| Compound | Space group | Method | Cell volume [Å³] | Number of formula units Z | Volume per atom [Å³] |
|---|---|---|---|---|---|
| beta-CsBiS2 | P2_1/c | HSEsol | 531.0 | 4 | 33.19 |